{"formula": "perovskite TlCrO3", "xc": "r2SCAN+U", "bulk-to-shear modulus ratio": 2.18, "longitudinal wave velocity [km s⁻¹]": 5.89, "transverse sound velocity [km s⁻¹]": 3.14, "average sound speed v_avg [km s⁻¹]": 3.51, "θD [K]": 469, "minimum phonon thermal conductivity [W m⁻¹ K⁻¹]": 1.4}
{"formula": "rhombohedral LiUO3", "sg": "R3c", "xc": "r2SCAN+U and HSE06", "highest polar LO phonon frequency [cm^-1]": 742}
{"formula": "tetragonal Ca8MgN4", "sg": "I4/m", "xc": "r2SCAN", "elastic stiffness C11 [GPa]": 67.4, "elastic stiffness C12 [GPa]": 45.4, "elastic stiffness C13 [GPa]": 26.9, "elastic stiffness C33 [GPa]": 115, "elastic stiffness C44 [GPa]": 25.3, "elastic stiffness C66 [GPa]": 37.9}
{"formula": "Hf3Ta2NbC6", "sg": "P3m1", "case": "Ti substituting for Hf (site 2 of 3), 1 in 9", "xc": "OFR2", "remark": "doubtful: it includes the strain energy of another functional's geometry", "ΔE_sub [eV]": 0.37}
{"formula": "monoclinic AgGa2O2(PO4)", "sg": "C2/c", "xc": "r2SCAN shifted to the HSE06 gap", "index of refraction at 3° to the a-axis for a wavelength of 589 nm": 1.74, "nb(589 nm)": 1.74, "refractive index approximately perpendicular to (001) at a wavelength of 589 nm": 1.75}
{"formula": "tetragonal La4HfAs5", "sg": "I4", "case": "(100) surface plane, d_slab = 4.7 Å", "xc": "SevenNet-l3i5 (machine-learned potential)", "surface energy [J m⁻²]": 0.94}
{"formula": "orthorhombic Sc4Al3Si", "sg": "Pmm2", "xc": "r2SCAN", "closest Al–Si contact distance [Å]": 2.51, "shortest Al–Al distance [Å]": 2.57, "closest Sc–Si contact distance [Å]": 2.84, "closest Sc–Al contact distance [Å]": 2.88}
{"formula": "rhombohedral MnCN2", "sg": "R-3m", "case": "(01-12) surface plane", "xc": "the study of adsorption in HSE06+D4 (starting from r2SCAN+rVV10's structures)", "CO adsorption energy (HSE06+D4) [eV]": -0.30}
{"formula": "double perovskite La2NiPtO6", "case": "T/K = 600", "xc": "r2SCAN+U", "upper cut-off frequency enclosing 50% of the integrated spectral thermal conductivity κ(ω) for 100 nm grains [cm^-1]": 60, "upper cut-off frequency enclosing 90% of the integrated spectral thermal conductivity κ(ω) for 100 nm grains [cm^-1]": 165}
{"formula": "non-crystalline Si–C–N (59 at.% Si, 18 at.% C and 23 at.% N, mass density 2.785 g cm⁻³)", "xc": "r2SCAN+rVV10", "remark": "a learned potential made the glass", "E-modulus [GPa]": 210, "avg. bond length [Å]": 1.971, "energy of formation [eV/atom]": -0.244, "calculated pressure [GPa]": -3.4}
{"formula": "AuPuI6", "sg": "P-1", "xc": "r2SCAN+rVV10", "formation energy relative to the convex hull [meV/atom]": 35, "cohesive energy of the solid [eV/atom]": 2.73, "ρ_calc [g/cm³]": 6.49, "formation energy per atom including spin-orbit coupling [eV/atom]": -0.669}
{"formula": "tetragonal SrRhGa3", "sg": "I4mm", "xc": "r2SCAN", "⟨q_Bader⟩(Sr) [e]": 1.38, "⟨q_Bader⟩(Rh) [e]": -1.10, "⟨q_Bader⟩(Ga) [e]": -0.09}